Task: estimate the PBE+U result for KYbW2O8 (space group C2/c).
Answer: volume of the conventional unit cell (Z = 4) 649.4 Å³

Task: estimate the GGA-PBEsol result for trigonal BaSrHgBi2 (space group P3m1).
Answer: volume of the conventional unit cell (5 atoms) 181.8 Å³

Q: What does AM05 give for hexagonal Mg3Pd2PtGa3 (space group P-62m) (remark: doubtful: it relaxed to a cell whose proportions differ from the given one's by over 8%)?
A: The volume of the conventional unit cell is 146.1 Å³ and the number of atoms in the cell is 9.

Q: What does r²SCAN give for BaYInWO6 (space group R3m)?
A: The volume of the conventional unit cell (hexagonal axes, Z = 3) is 440.1 Å³.

Q: What does r2SCAN+rVV10 give for orthorhombic (H3O)HSO4 (space group P212121)?
A: The volume of the conventional unit cell is 349.2 Å³ and the number of atoms in the cell is 40.

Task: estimate the r²SCAN result for monoclinic SbAsO4 (space group P21/m).
Answer: volume of the conventional unit cell (12 atoms) 183.4 Å³

Task: estimate the PET-MAD-S 1.6 (machine-learned potential) result for trigonal TiSi7C8 (space group P3m1).
Answer: volume of the conventional unit cell 170.9 Å³ and number of formula units Z 1

Q: What does PET-MAD-S 1.6 (machine-learned potential) give for Ta5NbN6 (space group Cm)?
A: The volume of the conventional unit cell (Z = 2) is 275.4 Å³.

Task: estimate the CHGNet 0.3.0 (machine-learned potential) result for Nb7Ni6 μ phase.
Answer: volume of the conventional unit cell (hexagonal axes) 572.7 Å³, number of atoms in the cell 39 and volume per atom 14.68 Å³

Q: What does r²SCAN give for monoclinic Al3InSi2S2 (space group C2)?
A: The volume of the conventional unit cell is 366.7 Å³ and the number of atoms in the cell is 16.

Q: What does rev-vdW-DF2 give for monoclinic MoBr2F (space group C2/m)?
A: The volume of the conventional unit cell is 366.6 Å³ and the number of formula units Z is 4.

Task: estimate the r2SCAN+rVV10 result for rhombohedral NaSc2HfO2N2 (space group R-3m).
Answer: volume of the conventional unit cell (hexagonal axes, 24 atoms) 275.3 Å³ and volume per atom 11.47 Å³

Task: estimate the r²SCAN result for monoclinic NaTaSiO5 (space group C2/c).
Answer: volume of the conventional unit cell (Z = 4) 390.1 Å³ and volume per atom 12.19 Å³

Q: What does GGA-PBEsol give for rhombohedral In2B2P3As (space group R3m)?
A: The volume of the conventional unit cell (hexagonal axes) is 430.3 Å³ and the number of formula units Z is 3.

Task: estimate the rVV10 result for orthorhombic NbO2At (space group Cmcm).
Answer: volume of the conventional unit cell 325.8 Å³, number of atoms in the cell 16 and volume per atom 20.37 Å³

Task: estimate the HSE result for RbH2PO4 (space group I-42d).
Answer: volume of the conventional unit cell 427.2 Å³ and number of formula units Z 4